DFT results

According to r2SCAN+rVV10, Pb5GeO8 [P-1, No. 2] has a volume of the conventional unit cell (14 atoms) of 222.9 Å³ and a volume per atom of 15.92 Å³.
According to vdW-DF, MgScIrCu [F-43m] has a conventional cell volume (16 atoms) of 266.6 Å³.
At the r²SCAN level, V3GaC [Cmcm, No. 63] shows a volume of the conventional unit cell (Z = 4) of 239.9 Å³.
According to r2SCAN+D4, OH2SeCl2 [P-1, No. 2] has a volume of the conventional unit cell of 215.0 Å³, a number of formula units Z of 2 and a volume per atom of 17.92 Å³.
At the PET-OMAD-S (machine-learned potential) level, Nb3CN2 [P-62m] shows a volume of the unit cell (6 atoms) of 65.11 Å³.
According to r²SCAN, Sc5SnTe4 [I4/m, No. 87] has a unit cell volume of 513.3 Å³ and a number of atoms in the cell of 20.
At the vdW-DF-cx level, TlNbI3BrCl2 [P1, No. 1] shows a unit-cell volume of 284.7 Å³, a number of formula units Z of 1 and a volume per atom of 35.59 Å³.
According to HSE, Cd5MnPt6 [Immm, No. 71] has a cell volume (24 atoms) of 402.8 Å³ and a volume per atom of 16.78 Å³.
At the optB88-vdW level, HfScW2VMo [Cm, No. 8] shows a unit cell volume of 213.2 Å³ and a number of formula units Z of 2.
At the r2SCAN+rVV10 level, Nb2SeS2 [P6322, No. 182] shows a cell volume V (Z = 12) of 1148 Å³.
According to r2SCAN+U, CuZnTa2O7 [Pca21, No. 29] has a unit cell volume (44 atoms) of 495.9 Å³.
At the DFT-LDA level, PdIn2F6 [Fm-3m, No. 225] shows a volume of the conventional unit cell (Z = 4) of 552.1 Å³.
According to PET-OMat-S (machine-learned potential), InAlPSb [R3m, No. 160] has a unit cell volume (hexagonal axes) of 335.6 Å³, a number of formula units Z of 3 and a volume per atom of 27.96 Å³.
At the r²SCAN level, MgSc7Rh2Ag6 [I4mm, No. 107] shows a unit cell volume (Z = 2) of 602.2 Å³.
At the r²SCAN level, Pt4Au [I4/m, No. 87] shows a unit cell volume (10 atoms) of 157.1 Å³.
At the r²SCAN level, MnCoZnGe [F-43m, No. 216] shows a unit cell volume (16 atoms) of 202.2 Å³.